Q: What does GGA-PBEsol give for CoScTe in F-43m (compare: mixture)?
A: The volume in PBEsol is 17.75 Å³ per atom and the formation energy in PBEsol is -0.858 eV per atom.